DFT results

Formula	Symmetry	Functional	Remark	Undoped Seebeck coefficient α at 600 K (scattering rate ∝ DOS) [μV K⁻¹]	Undoped Seebeck coefficient α at 900 K (scattering rate ∝ DOS) [μV K⁻¹]
Ag3PSe4	Pmn21, #31	r²SCAN + spin-orbit coupling	The undoped crystal's own electrons and holes change the coefficient by 10 μV/K or more up to 10¹⁹ per cm³ at 900 K, and the second set's often at heavier doping and lower temperature too. Those values hang on the gap, and on giving electrons and holes the same relaxation time. r2SCAN usually makes a gap too narrow. HSE06 gives these bands a gap of 1.40 eV	-672	-436